At the r2SCAN level, AgMgPt2O6 in Cmmm (at 600 K) shows a median speed (heat carriers along the worst direction) of 2.1 km/s and a median lifetime (heat carriers along the worst direction) of 5.9 ps.

According to r2SCAN, orthorhombic LaOSe in Cmce, no. 64 (at a temperature of 600 K) has a median speed (heat carriers along the best direction) of 2.1 km/s and a median lifetime (heat carriers along the best direction) of 1.1 ps.